{"formula": "hexagonal Al₃CuNi₂Y₃", "sg": "P-62m", "xc": "r2SCAN", "unit cell volume (9 atoms) [Å³]": 164.7}